Calculated properties

* SrBiO₃ in C2/c, no. 15: r2SCAN C11 181 GPa, C12 78.5 GPa, C13 99.3 GPa, C22 175 GPa, C23 80.3 GPa, C33 185 GPa
* BaSb2O6 in P-31m: r2SCAN lattice contribution to the thermal conductivity along a at room temperature (Boltzmann transport, r2SCAN functional) 10.60 W/m·K, κ_lat,b (300 K, BTE, r2SCAN) 10.60 W/m·K, r2SCAN BTE lattice thermal conductivity along c at room temperature 3.93 W/m·K, Λ at κ_cum/κL = 0.5 (r2SCAN phonon BTE, 300 K) 24.5 nm, mean κ_lat at room temperature with no phonon–isotope scattering (r2SCAN phonon BTE) 8.44 W/m·K, four-phonon contribution to the total scattering rate of heat-carrying phonons at room temperature (BTE, r2SCAN) 6.7 %
* rock-salt CoO in Fm-3m: HSE06 largest atom-resolved magnetic moment 2.61 Bohr magnetons, spontaneous magnetization 0.00 T, energy of the lowest non-ferromagnetic order relative to the ferromagnetic state -67 meV per magnetic atom [experiment: ordered moment 3.8 μB (for Co, bulk)]
* Ba₃In₂Ga₄ in P3m1, no. 156: r2SCAN Ga 4s electron count per atom (filled states) 1.2, normalized first moment of the occupied Ga 4s projected density of states about EF -6.12 eV, Ga 4p electron count per atom (filled states) 2.5, normalized first moment of the occupied Ga 4p projected density of states about EF -1.97 eV